Simulation summary

- Cd4Sn4Se7Te in No. 25, at the lattice parameters of Cd4Zn4Se7Te: r²SCAN density of states within about 0.4 eV of the Fermi level 0.295 states/eV per atom
- Ba5Ag2Sn in No. 69, neutral Ag(i), supercell of 32 atoms: OFR2 density of states within about 0.4 eV of the Fermi level 0.912 states/eV per atom
- ScSe in P63/mmc, I substituting for Se (site 1 of 2), 1 in 16: HSE density of states within about 0.4 eV of the Fermi level 0.399 states/eV per atom
- ZrMoSi in No. 69: r2SCAN-L density of states within about 0.4 eV of the Fermi level 0.560 states/eV per atom
- Cr3AlN2 in No. 194: PBEsol+SOC density of states within about 0.4 eV of the Fermi level 0.878 states/eV per atom, largest spin moment on one atom 2.265 μB, largest orbital moment on one atom, in size 0.030 μB
- Ag12Sn2BiPb in No. 139: GGA-PBEsol density of states within about 0.4 eV of the Fermi level 0.292 states/eV per atom
- C49-titanium disilicide, Mo(Si) (12-fold site), 5% Mo-doped: vdW-DF3-opt1 density of states within about 0.4 eV of the Fermi level 0.389 states/eV per atom
- Mo2C in P-31m: BEEF-vdW density of states within about 0.4 eV of the Fermi level 0.678 states/eV per atom
- orthorhombic platinum silicide, Cu(Pt), 6.25% Cu-doped: r²SCAN density of states within about 0.4 eV of the Fermi level 0.246 states/eV per atom
- Pt5PdTe12 in No. 12, Se(Te) (site 1 of 4), 1/24 substitution: rVV10 density of states within about 0.4 eV of the Fermi level 0.414 states/eV per atom
- ZrVCuAgGa4 in Pmm2: BEEF-vdW (remark: doubtful: a missing or small moment may come from starting with too little spin, or none) density of states within about 0.4 eV of the Fermi level 0.655 states/eV per atom
- BaMg2InGa in No. 42: r2SCAN+SOC density of states within about 0.4 eV of the Fermi level 0.514 states/eV per atom
- BaSrMg2Si2 in P4mm: r2SCAN+rVV10 density of states within about 0.4 eV of the Fermi level 0.102 states/eV per atom
- Y4Cu3Zn in No. 123: HSE density of states within about 0.4 eV of the Fermi level 0.542 states/eV per atom
- Y2PdPtGa4Al8 in No. 139: r²SCAN density of states within about 0.4 eV of the Fermi level 0.214 states/eV per atom
- ScHf2Zr4Ti in No. 123, Mg(Ti), 1/4 substitution: r²SCAN density of states within about 0.4 eV of the Fermi level 1.326 states/eV per atom
- MgYCu4 in F-43m: GGA-PBEsol density of states within about 0.4 eV of the Fermi level 0.459 states/eV per atom
- Pd6TeSe7 in No. 8: r2SCAN+rVV10 density of states within about 0.4 eV of the Fermi level 0.390 states/eV per atom
- TaW4ZrN6 in No. 187: MGGAC density of states within about 0.4 eV of the Fermi level 0.399 states/eV per atom
- Ge4S5Te3 in No. 156: HSE density of states within about 0.4 eV of the Fermi level 0.330 states/eV per atom
- Ti6Pt7Al16 in No. 225, Ni(Pt) (site 1 of 2), 1/7 substitution: r²SCAN density of states within about 0.4 eV of the Fermi level 0.319 states/eV per atom
- HfTiS2Se2 in No. 6, neutral V(S) (next to 1 Hf and 2 Ti), supercell of 24 atoms: optB88-vdW density of states within about 0.4 eV of the Fermi level 0.425 states/eV per atom
- Ti4O in No. 47: HSEsol density of states within about 0.4 eV of the Fermi level 0.458 states/eV per atom
- Co2Pt2Ni3 in No. 166: r²SCAN density of states within about 0.4 eV of the Fermi level 1.035 states/eV per atom, spin polarisation near the Fermi level -71.04 %, largest spin moment on one atom 2.067 μB
- NbFeNiIn in Imm2: r2SCAN+rVV10 density of states within about 0.4 eV of the Fermi level 0.557 states/eV per atom, spin polarisation near the Fermi level -16.60 %, largest spin moment on one atom 1.959 μB
- ZrPd2Sb in P63/mmc, As substituting for Sb, 1 in 8: r²SCAN density of states within about 0.4 eV of the Fermi level 0.518 states/eV per atom
- Si2GeSn in No. 25, neutral Sn(Si) (site 2 of 4), supercell of 32 atoms: HSE density of states within about 0.4 eV of the Fermi level 0.052 states/eV per atom
- MoGa2 in No. 180, +1.5% (0001) biaxial strain, out-of-plane dimension fixed: GGA-PBEsol density of states within about 0.4 eV of the Fermi level 0.453 states/eV per atom, energy relative to the unstrained cell 7.967 meV/atom, mean in-plane stress, positive in tension 4.833 GPa
- Au12InSb3 in No. 42: r²SCAN density of states within about 0.4 eV of the Fermi level 0.288 states/eV per atom
- TiW in No. 146, neutral V(Ti) (12-fold site), supercell of 32 atoms: GGA-PBEsol (remark: doubtful: the average over energy may be far from the value at the Fermi level itself, and can even change the other way) density of states within about 0.4 eV of the Fermi level 1.045 states/eV per atom
- TaNi6Ga in No. 123, W(Ta), 1/4 substitution: DFT-LDA (remark: doubtful: the average over energy may be far from the value at the Fermi level itself, and can even change the other way) density of states within about 0.4 eV of the Fermi level 0.452 states/eV per atom
- MnAl6 in No. 63: HSE density of states within about 0.4 eV of the Fermi level 0.215 states/eV per atom